When a Si atom occupying a vanadium lattice site ($\mathrm{Si_{V}}$) in Bi1 O6 V1 Zn2 (space group P$\bar{1}$) is calculated with r2SCAN with HSE06 band edges (remark: further charges may be stable), the transition level above valence band (0/-1) is 0.93 eV and the transition level below conduction band (0/-1) is 3.11 eV.

We ran r2SCAN with HSE06 band edges on NiB on GaN(0001) (remark: this method failed its lab check) and found that its electron barrier is 1.24 eV and its hole barrier is 1.91 eV.

When N3 Si1 Ti4 (space group P6$_3$/mmc) is calculated with DFT-r2SCAN, the energy of formation is -1.63 eV per atom.

When n-type carriers in Bi2 Ca2 O2 S3 (space group C2/m) is calculated with HSE06 + SOC, the Seebeck coefficient at 300 K (doping 1e+18 per cm³) is -613 μV/K, the Seebeck coefficient at 300 K (doping 1e+19 per cm³) is -415 μV/K, the Seebeck coefficient at 300 K (doping 1e+20 per cm³) is -218 μV/K and the Seebeck coefficient at 300 K (doping 1e+21 per cm³) is -37 μV/K.

We ran DFT-r2SCAN on Ga2 Ge1 O5 (space group Cmcm) and found that its rms displacement at 298 K (O, a) is 0.088 Å, its rms displacement at 298 K (O, b) is 0.079 Å and its rms displacement at 298 K (O, c) is 0.087 Å.

When Mn2 Nb1 Te6 (space group C2/m) (with the lattice vectors of NbTi$_2$Te$_6$) is calculated with DFT-HSE06, the theoretical band gap is 0.00 eV.

We ran HSE06 + SOC on In2 Se1 Te2 (space group Cc) and found that its undoped Seebeck coefficient (900 K) is -502 μV/K.

We ran r2SCAN + SOC on free holes in N4 Sr4 Zr1 (space group P$\bar{1}$) (remark: The undoped crystal's own electrons and holes change the coefficient by 10 μV/K or more up to 10¹⁸ per cm³ at 900 K, and the second set's often at heavier doping and lower temperature too. Those values hang on the gap, and on giving electrons and holes the same relaxation time. r2SCAN usually makes a gap too narrow. HSE06 gives these bands a gap of 1.76 eV) and found that its Seebeck coefficient at 900 K (doping 1e+18 per cm³) is 708 μV/K, its Seebeck coefficient at 900 K (doping 1e+19 per cm³) is 571 μV/K, its Seebeck coefficient at 900 K (doping 1e+20 per cm³) is 374 μV/K and its Seebeck coefficient at 900 K (doping 1e+21 per cm³) is 181 μV/K.

When electrons in cubic SrTiO3 (space group Pm-3m) is calculated with HSE06 + SOC, the Seebeck coefficient at 600 K (doping 1e+18 per cm³) is -691 μV/K, the Seebeck coefficient at 600 K (doping 1e+19 per cm³) is -494 μV/K, the Seebeck coefficient at 600 K (doping 1e+20 per cm³) is -299 μV/K and the Seebeck coefficient at 600 K (doping 1e+21 per cm³) is -128 μV/K.

We ran optB86b-vdW on SrAlSi (space group Cmcm) and found that its volume is 23.0 Å³ per atom.

When interstitial N in Sr5Ge2N6 (space group C2/c) is calculated with DFT-HSE06 (remark: further charges may be stable), the transition level above valence band (+3/+2) is 0.20 eV, the transition level below conduction band (+3/+2) is 2.31 eV, the transition level above valence band (+2/+1) is 0.64 eV, the transition level below conduction band (+2/+1) is 1.87 eV, the transition level above valence band (+1/0) is 1.17 eV and the transition level below conduction band (+1/0) is 1.34 eV.

When At1 Bi1 O6 Ra1 (space group P312) is calculated with DFT-r2SCAN, the field gradient Vzz (At) is 0.193 ×10²¹ V/m², the field gradient's asymmetry (At) is 0.00, the field gradient Vzz (O) is 9.40 ×10²¹ V/m², the field gradient's asymmetry (O) is 0.65, the quadrupole coupling size (O) is 5.82 MHz and the highest NQR line (O) is 1.63 MHz.

We ran DFT-r2SCAN on Al4 Mn1 Sr1 (space group Pmma) and found that its energy of formation is -0.22 eV per atom.

We ran DFT-r2SCAN on Au1 Co1 La2 N1 (space group P4/mmm) and found that its reflectance (450 nm) is 45 %, its reflectance (550 nm) is 53 %, its reflectance (633 nm) is 53 % and its reflectance (650 nm) is 53 %.

When Ba4 O12 V3 Zr1 (space group C2) is calculated with r2SCAN+U, the shear modulus is 60.2 GPa, the Young's modulus is 155 GPa, the Poisson ratio is 0.29, the density is 5.94 g/cm³, the hydrostatic bulk modulus is 122 GPa and the universal anisotropy index is 0.35.

We ran DFT-HSE06 on Si on P's site in zinc-blende GaP (space group F-43m) (remark: shallow levels aren't counted) and found that its highest stable charge is 0 e and its lowest stable charge is -1 e.